Computed values

## SrMg2InSi (I4mm)
r2SCAN results
CIE 1976 lightness: 78
CIE 1976 a* coordinate: 0.00
CIELAB b* (+ yellow, − blue): 5
C* (CIELAB color): 5

## hexagonal zinc metatitanate
r2SCAN+U, scaled to measurement results
Mn²⁺ emission energy (r2SCAN+U): 1.74 eV

## KPdCl3 (C2/m)
r2SCAN+rVV10 results
EFG Vzz (K): -1.03 ×10²¹ V/m²
η of the EFG at K: 0.65
unsigned quadrupole coupling constant (QCC) of K: 1.50 MHz
highest-frequency K NQR line: 0.803 MHz

## Ta3Al2Si4 (C2), on the lattice of Mo3Al2Si4
PBEsol results
electron-phonon resistivity at 300 K: 9.5 micro-ohm cm